Simulation summary

* tetragonal AgRuLa₂N in P4/mmm: r2SCAN meta-GGA calculated band gap Eg 0.00 eV